{"compound": "V3SiC", "space_group": "Cmcm", "system": "dilute Ga solute", "method": "r2SCAN", "solution energy of Ga relative to its pure element [eV]": -0.53, "solution enthalpy ΔH_sol of Ga at the solid solubility limit [eV]": 0.09, "V(cell with one Ga solute) − V(pristine cell) [Å3]": 2.2}
{"compound": "TiW₃", "space_group": "Fm3̄m", "system": "single gallium impurity atom", "method": "r2SCAN", "solution energy of Ga relative to its pure element [eV]": -0.39, "solution enthalpy ΔH_sol of Ga at the solid solubility limit [eV]": 1.00, "V(cell with one Ga solute) − V(pristine cell) [Å3]": -0.5}